We ran r2SCAN meta-GGA on Y₂Mg₃Ni₂ (C2/m) and found that its ratio of absorption cross-section to particle volume for a small sphere suspended in water at wavelengths of 400 to 700 nm is 21 μm²/μm³ and its ratio of absorption cross-section to particle volume for a small sphere suspended in water at wavelengths of 700 to 1350 nm is 5.4 μm²/μm³.
When CsBiBe2Cl8 (R-3) is calculated with r2SCAN+rVV10, the conduction-band effective mass parallel to the ab plane is 3.3 m_0 and the electron m* (∥ c) is 7.4 m_0.